two-layer pseudowollastonite (CaSiO3) in C2/c, -1% biaxial strain in the (001) plane
functional: G0W0+BSE
index of refraction n at a wavelength of 589 nm accounting for electron-hole attraction: 1.692
lab value: unstrained CaSiO3 (pseudowollastonite, C2/c): refractive index 1.611 (at 589 nm)